Computed values

| formula | symmetry | method | result |
|---|---|---|---|
| AgAuHfZr | P4mm | r2SCAN | interband ε2 (3 eV) 15; interband ε2 (5 eV) 7.9 |
| CdKSbSe3 | P2_1/m | r²SCAN+rVV10 | field gradient Vzz (K) 0.50 ×10²¹ V/m²; field gradient's asymmetry (K) 0.76; quadrupole coupling size (K) 0.733 MHz; highest NQR line (K) 0.400 MHz; field gradient Vzz (Cd) 3.68 ×10²¹ V/m²; field gradient's asymmetry (Cd) 0.53 |